Computed values

## Dy9Al5S21 (space group R3, #146)
r2SCAN results
mass per unit volume: 5.16 g/cc
energy above the convex hull of competing phases: 6 meV per atom